First-principles data

1T-HfSe2 (P-3m1) by PET-OMat-S+D3(BJ) (machine-learned potential) -> volume of the conventional unit cell (3 atoms) 72.82 Å³, volume per atom 24.27 Å³